First-principles data

With r²SCAN, we obtain for Sr3PtAl3Sn2 [#189] a conventional cell volume of 227.7 Å³, a number of formula units Z of 1 and a volume per atom of 25.30 Å³.

With GGA-PBEsol, we obtain for wurtzite cadmium(II) telluride a conventional cell volume of 136.9 Å³ and a number of atoms in the cell of 4.

Calculations on Ag2NiF4 [#55] with r2SCAN+U yield a conventional cell volume (Z = 2) of 180.5 Å³.

With BEEF-vdW, we obtain for Ca2ZnO3 [#71] a conventional cell volume of 162.6 Å³ and a number of formula units Z of 2.

Calculations on CeMgPd [#189] with r²SCAN yield a conventional cell volume (Z = 3) of 209.6 Å³.

Calculations on CaHfN2O8 [#147] with r²SCAN yield a conventional cell volume (Z = 1) of 129.6 Å³ and a volume per atom of 10.80 Å³.

Calculations on MoNbPd4 [#47] with GGA-PBEsol yield a conventional cell volume of 89.28 Å³ and a number of formula units Z of 1.

Calculations on SrSn [#63] with r2SCAN+rVV10 yield a conventional cell volume of 274.6 Å³ and a number of formula units Z of 4.

Calculations on BaCu2In5 [#71] with r²SCAN yield a conventional cell volume of 379.7 Å³ and a number of formula units Z of 2.

Calculations on Cu3Cd2O5 [#65] with r2SCAN+U yield a conventional cell volume of 231.0 Å³ and a number of atoms in the cell of 20.

With PET-MAD-S 1.6 (machine-learned potential), we obtain for Mo2TaNb3Al2C6 [#6] a conventional cell volume of 162.3 Å³ and a number of atoms in the cell of 14.

Calculations on LiSe [#194] with PBEsol+D3(BJ) yield a conventional cell volume (8 atoms) of 142.3 Å³.